Simulation summary

MgTaCo4Ga2 (P4/mmm), +1.5% [110] uniaxial strain / PBEsol+DMFT / electronic specific heat coefficient C_el/T: 29.768 mJ/(mol K²)
Ru2Pt (I4/mmm) / PBEsol+DMFT / electronic specific heat coefficient C_el/T: 7.290 mJ/(mol K²)
Li2NiAl8 (P4/mmm) / r2SCAN / distance to the convex hull: 10 meV atom⁻¹ / E_coh: 3.54 eV atom⁻¹ / density of states at the Fermi energy: 0.27 per eV per atom / bare Sommerfeld coefficient: 7.0 mJ/(mol K²) / crystal density: 2.78 g/cm³
CaHf2Ir3 (P4/mmm) / r2SCAN / distance to the convex hull: 0.0 meV atom⁻¹ / E_coh: 6.90 eV atom⁻¹ / density of states at the Fermi energy: 0.42 per eV per atom / bare Sommerfeld coefficient: 6.00 mJ/(mol K²) / crystal density: 14.64 g/cm³ / formation enthalpy with spin-orbit coupling: -0.860 eV atom⁻¹